Calculated properties

[r²SCAN] cubic C1 Ni6 W6 (Fd3̄m, No. 227): W 5d PDOS at E_F (states/eV/W atom) = 0.73, Ni 3d PDOS at E_F (states/eV/Ni atom) = 0.91, C 2p PDOS at E_F (states/eV/C atom) = 0.082
[r²SCAN+rVV10] cubic Bi1 Pd1 Sb1 (F4̄3m, No. 216): Pd 4d PDOS at E_F (states/eV/Pd atom) = 0.15, Bi 6s PDOS at E_F (states/eV/Bi atom) = 0.025, Bi 6p PDOS at E_F (states/eV/Bi atom) = 0.31, Sb 5s PDOS at E_F (states/eV/Sb atom) = 0.098, Sb 5p PDOS at E_F (states/eV/Sb atom) = 0.19
[r²SCAN] hexagonal Er1 Rh3 Si2 (P6/mmm, No. 191): Er 5d PDOS at E_F (states/eV/Er atom) = 0.27, Rh 4d PDOS at E_F (states/eV/Rh atom) = 0.20, Si 3p PDOS at E_F (states/eV/Si atom) = 0.20
[r²SCAN] tetragonal Hf1 Mn1 Ta1 (I4mm, No. 107): Hf 5d PDOS at E_F (states/eV/Hf atom) = 0.62, Ta 5d PDOS at E_F (states/eV/Ta atom) = 0.64, Mn 3d PDOS at E_F (states/eV/Mn atom) = 0.76
[r²SCAN] tetragonal Ga1 Rh4 Zn3 (P4/mmm, No. 123): Rh 4d PDOS at E_F (states/eV/Rh atom) = 0.53, Zn 3d PDOS at E_F (states/eV/Zn atom) = 0.018, Ga 4s PDOS at E_F (states/eV/Ga atom) = 0.040, Ga 4p PDOS at E_F (states/eV/Ga atom) = 0.17
[r²SCAN] orthorhombic Nb1 Pd2 (Immm, No. 71): Nb 4d PDOS at E_F (states/eV/Nb atom) = 0.97, Pd 4d PDOS at E_F (states/eV/Pd atom) = 0.25
[r²SCAN] tetragonal Ag1 Ga7 La2 (P4̄m2, No. 115): La 5d PDOS at E_F (states/eV/La atom) = 0.27, La 4f PDOS at E_F (states/eV/La atom) = 0.087, Ag 4d PDOS at E_F (states/eV/Ag atom) = 0.028, Ga 4s PDOS at E_F (states/eV/Ga atom) = 0.023, Ga 4p PDOS at E_F (states/eV/Ga atom) = 0.11
[r²SCAN] tetragonal Al1 Rh2 Ta1 (I4/mmm, No. 139): Rh 4d PDOS at E_F (states/eV/Rh atom) = 0.31, Ta 5d PDOS at E_F (states/eV/Ta atom) = 0.52, Al 3p PDOS at E_F (states/eV/Al atom) = 0.14